DFT results

Ti3AuN (Pm-3m, no. 221) / r2SCAN / magnetization M: 0.2 μB per atom
C15H16Br2Cl2O4V (P2/c) / r2SCAN+rVV10 / magnetization M: 0.0 μB per atom
Rh(NO2)3 (P6_3, no. 173) / r2SCAN / magnetization M: 0.0 μB per atom
Cu3InFe2S6 (C2, no. 5) / LDA (remark: not the ground state) / magnetization M: 0.5 μB per atom
ScMg3P3 (R3m, no. 160) / HSE06 / magnetization M: 0.0 μB per atom
CsCu2TcCl8 (C2/m, no. 12) / r2SCAN+rVV10 / magnetization M: 0.3 μB per atom
β-cristobalite silica (Fd-3m, no. 227) / r2SCAN / magnetization M: 0.0 μB per atom
K3Na3CuBr8 (C2/m, no. 12) / r2SCAN+U+rVV10 / magnetization M: 0.0 μB per atom
ErScO3 (Pnma, no. 62) / HSE06 (remark: 4f moments left out) / magnetization M: 0.0 μB per atom
BaAg4PbGe2S8 (C2, no. 5) / r2SCAN / magnetization M: 0.0 μB per atom
MnFe8Ni3 (Pmmm) / r2SCAN / magnetization M: 2.4 μB per atom
ditungsten nitride (P6_3/mmc, no. 194) / r2SCAN+rVV10 / magnetization M: 0.0 μB per atom
K2RuOs3O12 (C2, no. 5) / r2SCAN / magnetization M: 0.0 μB per atom
LiYVO4 (Pbcm, no. 57) / r2SCAN+U / magnetization M: 0.0 μB per atom
Tl3Cr2ZrSe6 (C2/m, no. 12) / r2SCAN+rVV10 / magnetization M: 0.6 μB per atom
vanadium diselenide (R3m, no. 160) / HSE06+D3(BJ) / magnetization M: 0.3 μB per atom